Simulation summary

Task: estimate the PBEsol with independent particles and HSE06's gap, at 589 nm result for Ba2MgMoN4 (P3121) (gap: HSE06, wavelength: 589, thickness: 500).
Answer: refractive index at 589 nm (for photon energies below the direct gap) 2.54 and birefringence at 589 nm (if below the direct band gap) 0.049